DFT results

- titania in P4₂/nmc, #137: DFT (PBE) mean high-frequency relative permittivity 7.860, mean long-wavelength refractive index 2.804, signed birefringence (n_ε − n_ω) -0.481 [experiment: TiO2 (phase not stated): refractive index = 2.9 (at 488 nm, 298 K); TiO2 (rutile, P42/mnm): electronic permittivity = 7, size of the birefringence = 0.287 (visible)]
- InSbSeTe2 in R3m, sheet, 1 layer: PET-OMAD-S+D3(BJ) (machine-learned potential) cleavage energy E_cl 0.75 J m⁻²